First-principles data

| formula | symmetry | functional | μ₀H_a [T] | magnetic hardness parameter | upper bound on (BH)_max [kJ/m³] | spin magnetization [T] |
|---|---|---|---|---|---|---|
| Hf4Co5Zn | P4/mmm | r2SCAN + SOC | 19 | 6.53 | 10 | 0.22 |